* hexagonal AlZr4N3 (No. 194): r2SCAN cell volume V (Z = 2) 227.5 Å³
* Rb2Zn3S4 (Ibam): r2SCAN unit cell volume (36 atoms) 864.4 Å³
* trigonal MgCd2Bi2 (No. 164): MACE-MPA-0 (machine-learned potential) unit-cell volume (Z = 1) 147.1 Å³, volume per atom 29.43 Å³
* monoclinic Cs18Br19 (No. 10): r2SCAN unit-cell volume 3222 Å³, number of formula units Z 2, volume per atom 43.54 Å³
* hexagonal Sc4InGaN2 (No. 187): BEEF-vdW cell volume V 134.1 Å³, number of atoms in the cell 8
* N-Nb2O5 (C2/m): HSE06 volume of the unit cell 1567 Å³, number of atoms in the cell 112, volume per atom 13.99 Å³
* trigonal Sn2SiGe3 (No. 156): r2SCAN+rVV10 unit cell volume 155.8 Å³, number of atoms in the cell 6
* tetragonal W4IrAl2 (No. 139): SCAN unit-cell volume 207.1 Å³, number of atoms in the cell 14
* monoclinic Li2MgSnSe4 (No. 10): mBEEF unit cell volume (Z = 1) 166.0 Å³
* Cu2GaAlSe4 (I-4): HSE06 cell volume V 352.8 Å³, number of formula units Z 2, volume per atom 22.05 Å³
* orthorhombic Ba2CdAsBi (No. 36): PBEsol unit cell volume (Z = 4) 694.9 Å³
* pyrochlore Lu2V2O7 (Fd-3m): HSE06 unit cell volume (Z = 8) 968.0 Å³, volume per atom 11.00 Å³
* tetragonal Ba2SH2 (No. 139): HSE06 unit cell volume 227.4 Å³, number of atoms in the cell 10
* orthorhombic NiZnSi (No. 47): r2SCAN unit cell volume 41.45 Å³, number of formula units Z 1
* tetragonal Sc3Ru2Ga (No. 123): r2SCAN+D3(BJ)-ATM volume of the conventional unit cell 101.8 Å³, number of atoms in the cell 6
* trigonal Hg4Zn4S7Se (No. 156): r2SCAN+rVV10 unit-cell volume 365.0 Å³, number of atoms in the cell 16, volume per atom 22.81 Å³
* PbSnSSe (Pm): r2SCAN+rVV10 conventional cell volume (Z = 2) 213.1 Å³, volume per atom 26.63 Å³
* TeSe7O18 (R3): rVV10 volume of the unit cell (hexagonal axes) 1049 Å³, number of atoms in the cell 78, volume per atom 13.45 Å³
* orthorhombic Y2ScGaN4 (No. 47): HSE06 cell volume V 101.5 Å³, number of formula units Z 1, volume per atom 12.69 Å³
* kesterite Cu2ZnSnS4: PBE volume of the unit cell (16 atoms) 327.2 Å³
* orthorhombic CoTaTe5 (No. 63): r2SCAN+rVV10 unit cell volume 728.3 Å³, number of formula units Z 4
* orthorhombic CuNi2O3 (No. 71): r2SCAN+U unit cell volume 110.3 Å³, number of atoms in the cell 12, volume per atom 9.190 Å³
* Mg2Fe3In (R-3m): LDA volume of the unit cell (hexagonal axes, Z = 3) 266.3 Å³
* rhombohedral NbB2 (No. 166): PBEsol volume of the conventional unit cell (hexagonal axes, 18 atoms) 174.9 Å³
* hexagonal La2CdCuSi2 (No. 187): PBEsol volume of the conventional unit cell (6 atoms) 134.6 Å³
* Mn2Ga2Ge (C2/m): r2SCAN unit cell volume (Z = 2) 157.0 Å³
* BeZn4S3Te2 (R3m): r2SCAN volume of the unit cell (hexagonal axes) 660.8 Å³, number of atoms in the cell 30, volume per atom 22.03 Å³
* CdHg4Se5 (I-4m2): PET-OMat-S (machine-learned potential) unit cell volume 612.8 Å³, number of formula units Z 2
* cubic BaB6 (No. 221): r2SCAN unit cell volume 77.70 Å³, number of atoms in the cell 7, volume per atom 11.10 Å³
* trigonal In3AlGa2As3Sb3 (No. 157): PET-OMat-S (machine-learned potential) conventional cell volume 360.6 Å³, number of formula units Z 1, volume per atom 30.05 Å³
* orthorhombic HfSnO4 (No. 65): PBEsol unit cell volume (12 atoms) 148.4 Å³
* orthorhombic MnPt2Zn8 (No. 71): PBEsol (remark: not the ground state) volume of the conventional unit cell (Z = 2) 310.1 Å³